DFT results

| Crystal | Space group | Functional | Result |
|---|---|---|---|
| W<sub>2</sub>CoRh | Pmm2, no. 25 | BEEF-vdW | cell volume V (Z = 1) 56.89 Å³; volume per atom 14.22 Å³ |
| NiAs-type TiS | - | DFT-PBEsol | cell volume V (4 atoms) 57.18 Å³ |
| HfSe2 | Pnma | hybrid DFT (HSE06) | cell volume V 245.1 Å³; number of formula units Z 4; volume per atom 20.43 Å³ |
| Ba<sub>2</sub>SbI | P4/mmm, no. 123 | PET-MAD-S 1.6 (machine-learned potential) | unit cell volume (4 atoms) 176.5 Å³; volume per atom 44.13 Å³ |
| In<sub>2</sub>GaP<sub>3</sub> | P3m1, no. 156 | DFT-PBEsol | unit cell volume (Z = 1) 141.7 Å³ |
| In<sub>2</sub>Ti<sub>2</sub>O<sub>7</sub> | C2/m, no. 12 | r²SCANh | cell volume V (22 atoms) 298.5 Å³ |
| Pd5Au2Sn | I4/mmm | DFT (r2SCAN) | cell volume 257.3 Å³; number of atoms in the cell 16 |
| CaRhP | P6<sub>3</sub>/mmc, no. 194 | r²SCAN+SOC | conventional cell volume 116.9 Å³; number of formula units Z 2 |
| Ca3N2 | R-3c | hybrid DFT (HSE06) | cell volume (hexagonal axes) 542.7 Å³; number of formula units Z 6 |
| BaAuAs | P63/mmc | DFT-PBEsol | unit cell volume (Z = 2) 160.0 Å³; volume per atom 26.66 Å³ |
| ordered Ba<sub>0.5</sub>Ca<sub>0.5</sub>NiSi | P4mm, no. 99 | DFT (r2SCAN) | unit cell volume (6 atoms) 140.3 Å³ |
| Pd<sub>2</sub>NiSn | Fm-3m, no. 225 | DFT-PBEsol | unit-cell volume 236.7 Å³; number of atoms in the cell 16 |
| CdSnBr<sub>6</sub> | R-3, no. 148 | DFT (r2SCAN) | cell volume V (hexagonal axes) 722.3 Å³; number of formula units Z 3 |
| Ti2TaAgCd | Fmm2 | DFT (r2SCAN) | unit cell volume (20 atoms) 359.2 Å³; volume per atom 17.96 Å³ |
| Bi<sub>2</sub>UO<sub>6</sub> | Immm, no. 71 | DFT (r2SCAN) | unit-cell volume (Z = 2) 245.5 Å³; volume per atom 13.64 Å³ |
| CaCuSnS<sub>2</sub> | Pm, no. 6 | DFT (r2SCAN) | unit cell volume (80 atoms) 1717 Å³ |
| MnZr<sub>2</sub>Cl<sub>6</sub> | P3m1, no. 156 | r²SCAN+U | unit cell volume 205.7 Å³; number of formula units Z 1; volume per atom 22.85 Å³ |
| ZrTe<sub>5</sub> | Cmcm, no. 63 | PBE+D3(BJ) | unit-cell volume (24 atoms) 764.1 Å³ |
| Co(ClO<sub>2</sub>)(ClO<sub>4</sub>)Cl | P-1, no. 2 | r²SCAN+U | conventional cell volume 327.4 Å³; number of atoms in the cell 20; volume per atom 16.37 Å³ |
| HfVZn | P4/nmm | PET-OMat-S (machine-learned potential) | volume of the conventional unit cell 100.9 Å³; number of formula units Z 2 |
| MnFe<sub>3</sub>Si<sub>4</sub> | R3, no. 146 | DFT (r2SCAN) | unit cell volume (hexagonal axes, 24 atoms) 266.9 Å³; volume per atom 11.12 Å³ |
| RbAgC2 | P4/mmm | r²SCAN+D3(BJ) | volume of the conventional unit cell (4 atoms) 104.5 Å³ |
| Li<sub>2</sub>CuO<sub>2</sub> | C2/c, no. 15 | DFT (r2SCAN) | unit cell volume 173.6 Å³; number of formula units Z 4 |
| TaCo<sub>3</sub> | I4/mmm, no. 139 | EAM (force field) | cell volume (Z = 4) 197.7 Å³ |
| Ca<sub>4</sub>Zn<sub>2</sub>N<sub>2</sub>BiSb | P4/mmm, no. 123 | DFT-PBEsol | unit cell volume (10 atoms) 198.7 Å³; volume per atom 19.87 Å³ |
| LaSi<sub>2</sub>P<sub>6</sub> | Cmc2<sub>1</sub>, no. 36 | r²SCAN+rVV10 | cell volume V (144 atoms) 2988 Å³ |
| Mg2CdHgSe4 | P3m1 | DFT (r2SCAN) | volume of the conventional unit cell 222.1 Å³; number of formula units Z 1 |
| Y3AsSe3 | Pm-3m | r²SCAN+rVV10 | unit cell volume 187.9 Å³; number of formula units Z 1 |
| PrAgGa<sub>2</sub> | R-3m, no. 166 | DFT (r2SCAN) | unit cell volume (hexagonal axes) 735.8 Å³; number of formula units Z 9; volume per atom 20.44 Å³ |
| C<sub>36</sub>H<sub>30</sub>N<sub>4</sub> | P-1, no. 2 | r²SCAN+rVV10 | unit cell volume (70 atoms) 663.6 Å³ |
| Ga<sub>3</sub>P<sub>2</sub>As | Pmm2, no. 25 | PET-OMAD-S (machine-learned potential) | unit cell volume (Z = 2) 251.1 Å³; volume per atom 20.93 Å³ |
| Ta<sub>5</sub>NbC<sub>3</sub> | Cm, no. 8 | DFT-PBEsol | unit cell volume 245.0 Å³; number of atoms in the cell 18; volume per atom 13.61 Å³ |